First-principles data

[hybrid DFT (HSE06)] K2LiAlP2 (space group Ibam), Li_Al (remark: further charges may be stable): (−1/−2) level relative to the valence band maximum = 0.78 eV, (−1/−2) level's depth below the conduction band minimum = 1.86 eV
[DFT (r2SCAN)] Rb2LiBO3 (space group C2): atomic volume = 15 A^3/atom
[DFT (r2SCAN)] GdAg15Al7[BO3(OH)](BO4)7 (space group P1) (remark: the magnetic order is undecided): magnetization M = 0.1 μB/atom
[DFT (r2SCAN)] C15 HfMo2: superconducting critical temperature Tc at μ* = 0.10 = 0.00 K, superconducting critical temperature Tc at μ* = 0.16 = 0.00 K
[DFT (r2SCAN)] Ba2Pd4Zn3In (space group P-4m2): n(In 5s) per atom summed over filled states = 1.5, occupied In 5s band center relative to the Fermi level = -5.43 eV, n(In 5p) per atom summed over filled states = 2.4, occupied In 5p band center relative to the Fermi level = -2.77 eV
[r2SCAN+rVV10] TiMnO4 (space group Cccm), neutral Vac_Mn, 36-atom cell: calculated widest gap in the density of states around EF = 0.923 eV, calculated highest occupied to lowest unoccupied eigenvalue gap = 0.039 eV
[r2SCAN+rVV10 shifted to the HSE06 gap] KSrBeCl5 (space group C2/c): lowest photon energy with direct absorption coefficient α_dir ≥ 1 μm⁻¹ = 7.02 eV, calculated absorption edge offset above Eg = 0.23 eV, lowest photon energy with direct absorption coefficient α_dir ≥ 10 μm⁻¹ = 7.62 eV, direct optical absorption coefficient α at λ = 589 nm = 0.00 per μm, theoretical maximum power conversion efficiency of a 0.5 μm thick solar cell from direct absorption = 0.0 %
[DFT (LDA)] Ga4TeSeS2 (space group P3m1), 2 + 2 superlattice (remark: doubtful: it includes the strain energy of another functional's geometry): formation enthalpy = -0.5 eV atom⁻¹
[DFT (r2SCAN)] BaRuGa2Al (space group P4/mmm): Ba 5d partial density of states at the Fermi level per eV per Ba atom = 1.03, Ru 4d partial density of states at the Fermi level per eV per Ru atom = 0.72, Ga 4s partial density of states at the Fermi level per eV per Ga atom = 0.004, Ga 4p partial density of states at the Fermi level per eV per Ga atom = 0.23, Al 3p partial density of states at the Fermi level per eV per Al atom = 0.23
[r2SCAN+U+rVV10 and PBEsol+U] vanadium monotelluride (VTe) (space group P4/nmm): vibrational frequency with the highest IR intensity = 199 1/cm, maximum IR mode intensity = 31.2 km/mol, total integrated IR intensity = 59.2 km/mol, highest polar longitudinal optical phonon frequency = 260 1/cm
[r2SCAN+rVV10 with HSE06 band edges] 1L-Mo0.25W0.75S2/1L-ZrSe2: conduction band offset (Mo0.25W0.75S2 relative to ZrSe2) = 0.987 eV
[DFT (r2SCAN)] ZrNb3C4 (space group Cmmm): C44 = 180 GPa, C55 = 251 GPa, C66 = 181 GPa
[RPA@r2SCAN] Mo5WPt2 (space group C2/m): formation enthalpy = 0.0 eV atom⁻¹
[DFT (r2SCAN)] HfNbCoSi2(20-1) slab (space group C2/m), terminated by Hf over NbSi: site-projected magnetic moment of the outermost Co atoms = 0.89 μ_B
[SevenNet-l3i5 (machine-learned potential)] Sc4FeSeS2 (space group P2/m): formation enthalpy = -1.3 eV atom⁻¹
[r2SCAN+rVV10] C24H18N4 (space group P-1): formation enthalpy = 0.1 eV atom⁻¹
[r2SCAN+rVV10] FrTlI2 (space group R-3m): n(Tl 6s) per atom summed over filled states = 2.0, mean energy of the filled thallium 6s states measured from the valence band edge = -3.66 eV, n(Tl 6p) per atom summed over filled states = 0.9, n(I 5p) per atom summed over filled states = 5.5, mean energy of the filled iodine 5p states measured from the valence band edge = -0.98 eV
[PBEsol+DMFT] ZrMnFeP2 (space group I-4m2): maximum dynamically screened moment of a d shell in the paramagnetic state = 0.222 μ_B, maximum instantaneous local moment of a d shell = 1.810 μ_B
[DFT (r2SCAN)] Cu3Au-type Ni3Pt, neutral Vac_Ni: change in net magnetic moment per vacancy = -0.62 μ_B
[DFT (r2SCAN)] CaSnO2S (space group P4mm): CBM effective mass = 0.21 m_0
[r2SCAN+rVV10] CsLaGeSe4 (space group P21): hole effective mass along b = 0.26 m_0, hole effective mass mh* at 2° from [100] = 3.1 m_0, effective mass of holes at 2° to the ab-plane normal = 14 m_0
[DFT (r2SCAN)] TiMnAl2 (space group Cmcm): volume-normalised absorption cross-section of a small spherical particle in water over 400–700 nm = 15 μm²/μm³, volume-normalised absorption cross-section of a small spherical particle in water over 700–1350 nm = 4.3 μm²/μm³
[r2SCAN, for the best-conducting or the mean polarisation] Zr6CN2 (space group P42/mnm) (remark: above a zero of ε1 at 1.67 eV that is too damped to count): ħω_p of the lowest plasmon (most conductive polarisation or polarisation average) = 15.98 eV
[DFT (r2SCAN)] V2Mn3Fe4AlSi2 (space group P-3m1): formation enthalpy = -0.3 eV atom⁻¹